Q: What does r2SCAN+rVV10 give for La₂Cs₂S₃ [R3̄m, rhombohedral]?
A: The volume of the unit cell (hexagonal axes, 21 atoms) is 770.7 Å³.

Q: What does r²SCAN give for PdInF6 [P-1]?
A: The cell volume V (Z = 1) is 108.7 Å³.

Q: What does r²SCAN give for ordered Hf₀.₂₅Ti₀.₇₅ [Cmcm, orthorhombic]?
A: The unit cell volume (16 atoms) is 297.8 Å³.

Task: estimate the PET-OMat-S (machine-learned potential) result for rhombohedral TiBaO₃ [R3m, rhombohedral].
Answer: unit-cell volume (hexagonal axes, Z = 3) 203.5 Å³

Q: What does SevenNet-0+D3(BJ) (machine-learned potential) give for RhLiRb₂Br₆ [P3̄m1, trigonal]?
A: The cell volume V is 285.8 Å³, the number of formula units Z is 1 and the volume per atom is 28.58 Å³.

Task: estimate the r²SCAN result for Al₂LaN₃ [Cmc2₁, orthorhombic].
Answer: unit cell volume 316.3 Å³ and number of formula units Z 4

Task: estimate the r2SCAN+D3(BJ) result for Fe2Ta2TeSe5 [Pm] (remark: not the ground state).
Answer: cell volume 229.9 Å³ and number of atoms in the cell 10

Task: estimate the GGA-PBEsol result for In₂CuTe₄ [P4̄2m, tetragonal].
Answer: cell volume V 221.1 Å³ and number of atoms in the cell 7

Q: What does PET-OMat-S+D3(BJ) (machine-learned potential) give for Bi₂Se₃ [C2/m, monoclinic]?
A: The cell volume V is 283.5 Å³ and the number of formula units Z is 2.

Q: What does r²SCAN give for D019 SnMn₃?
A: The unit cell volume (8 atoms) is 132.0 Å³.

Q: What does GFN1-xTB (tight binding) give for Ti₆WTaC₈ [P2/m, monoclinic]?
A: The conventional cell volume (Z = 1) is 151.3 Å³.

Task: estimate the r2SCAN+rVV10 result for In₄SbTe₃ [I4/mmm, tetragonal].
Answer: cell volume (16 atoms) 464.6 Å³ and volume per atom 29.04 Å³

Q: What does LDA give for CsCl-type PdMn (remark: not the ground state)?
A: The unit cell volume (Z = 1) is 27.85 Å³.

Q: What does r²SCAN give for BiAsO₄ [I4₁/amd, tetragonal]?
A: The volume of the unit cell (Z = 4) is 341.5 Å³.

Q: What does LDA give for TiCrNaO₄ [P2₁/m, monoclinic]?
A: The volume of the unit cell (Z = 2) is 157.4 Å³.

Task: estimate the LDA result for Al₃Co₂Ru [P4/mmm, tetragonal].
Answer: cell volume 70.15 Å³ and number of atoms in the cell 6